Calculations on Cu4Fe7In12TiO33 in P-6 with r2SCAN+U yield a unit-cell volume (Z = 1) of 697.7 Å³.

Calculations on HoAs in Fm-3m with r²SCAN yield a unit-cell volume (8 atoms) of 192.5 Å³ and a volume per atom of 24.06 Å³.

With r²SCAN, we obtain for ScTi6N9 in R-3 a unit-cell volume (hexagonal axes, Z = 3) of 531.8 Å³ and a volume per atom of 11.08 Å³.

With SevenNet-0 (machine-learned potential), we obtain for Hf2ZrTiO8 in Pmm2 a unit-cell volume of 133.1 Å³ and a number of formula units Z of 1.

With WC, we obtain for MnS in R-3m a unit-cell volume (hexagonal axes, 6 atoms) of 97.31 Å³.

Calculations on BiSbAs2Se2 in C2/m with r2SCAN+D3(BJ) yield a unit-cell volume of 651.7 Å³ and a number of formula units Z of 4.

With PET-OMat-S (machine-learned potential), we obtain for FeCo3Rh4As8 in Cm a unit-cell volume of 473.3 Å³, a number of atoms in the cell of 32 and a volume per atom of 14.79 Å³.

Calculations on Cs2AgAs in Cmcm with PET-MAD-S 1.6 (machine-learned potential) yield a unit-cell volume of 590.5 Å³, a number of atoms in the cell of 16 and a volume per atom of 36.90 Å³.

With r2SCAN+U, we obtain for CdVO3 in P21/c a unit-cell volume of 212.8 Å³ and a number of atoms in the cell of 20.

With r²SCAN, we obtain for CrPd12 in Im-3 (remark: not the ground state) a unit-cell volume (Z = 2) of 399.3 Å³ and a volume per atom of 15.36 Å³.

Calculations on TaSiC2 in P63mc with GGA-PBEsol yield a unit-cell volume of 97.16 Å³, a number of formula units Z of 2 and a volume per atom of 12.14 Å³.

Calculations on MgZnO2 in P3m1 with GGA-PBE yield a unit-cell volume of 99.18 Å³ and a number of atoms in the cell of 8.